First-principles data

According to r2SCAN, quasi-harmonic to first order, Al<sub>2</sub>GdIr in Cmcm has a direction-averaged linear expansion coefficient α<sub>L</sub>(300 K) computed with the r2SCAN functional of 8.31 10⁻⁶/K, a r2SCAN average linear TEC in the range 300–1000 K of 8.8 10⁻⁶/K, a thermodynamic Gruneisen parameter γ<sub>th</sub> at T = 300 K from the r2SCAN meta-GGA of 1.15 and a r2SCAN thermal pressure coefficient at 300 K of 2.31 MPa/K.
At the r2SCAN, quasi-harmonic to first order level, pyrite-type manganese diselenide shows a direction-averaged linear expansion coefficient α<sub>L</sub>(300 K) computed with the r2SCAN functional of 12.5 10⁻⁶/K, a r2SCAN average linear TEC in the range 300–1000 K of 12.9 10⁻⁶/K, a thermodynamic Gruneisen parameter γ<sub>th</sub> at T = 300 K from the r2SCAN meta-GGA of 1.15 and a r2SCAN thermal pressure coefficient at 300 K of 2.08 MPa/K. Measurements on MnSe2 (Pa-3) find a linear thermal expansion coefficient of 20 10⁻⁶/K (pyrite, 346 to 795 K, lattice constant vs temperature).
According to r2SCAN+rVV10, quasi-harmonic to first order, ordered Mg<sub>0.25</sub>Cd<sub>0.25</sub>Zn<sub>0.5</sub>Te in I-42m, #121 has a direction-averaged linear expansion coefficient α<sub>L</sub>(300 K) computed with the r2SCAN functional of 6.9 10⁻⁶/K, a r2SCAN average linear TEC in the range 300–1000 K of 7.3 10⁻⁶/K, a thermodynamic Gruneisen parameter γ<sub>th</sub> at T = 300 K from the r2SCAN meta-GGA of 0.73 and a r2SCAN thermal pressure coefficient at 300 K of 0.94 MPa/K.
According to r2SCAN, quasi-harmonic to first order, ordered CuIn<sub>0.5</sub>Al<sub>0.5</sub>Se<sub>2</sub> in I-4, #82 has a direction-averaged linear expansion coefficient α<sub>L</sub>(300 K) computed with the r2SCAN functional of 9.1 10⁻⁶/K, a r2SCAN average linear TEC in the range 300–1000 K of 9.6 10⁻⁶/K, a thermodynamic Gruneisen parameter γ<sub>th</sub> at T = 300 K from the r2SCAN meta-GGA of 1.05, a r2SCAN thermal pressure coefficient at 300 K of 1.77 MPa/K, a coefficient of thermal expansion α<sub>a</sub> in the a direction at 300 K calculated with r2SCAN of 9.8 10⁻⁶/K and a r2SCAN b-axis CTE at 300 K of 9.8 10⁻⁶/K.